DFT results

Formula & Symmetry & Method & Result \\
\hline
Li4Al3Ge3O12Br & P-43n & r²SCAN & energy above the hull (EAH) 2 meV/atom; cohesion energy 5.23 eV atom⁻¹; mass density 3.08 g cm⁻³ \\
N2 S1 Se2 Y4 & C2/m & r²SCAN & energy above the hull (EAH) 0.0 meV/atom; cohesion energy 5.95 eV atom⁻¹; mass density 4.75 g cm⁻³ \\
K3 S8 U1 Y3 & R$\bar{3}$m & r2SCAN+rVV10 & energy above the hull (EAH) 17 meV/atom; cohesion energy 5.20 eV atom⁻¹; mass density 3.56 g cm⁻³ \\
Np2 O9 P2 & Cmce & r²SCAN & energy above the hull (EAH) 0.0 meV/atom; cohesion energy 6.19 eV atom⁻¹; mass density 5.60 g cm⁻³; heat of formation with spin-orbit effects included -3.029 eV atom⁻¹ \\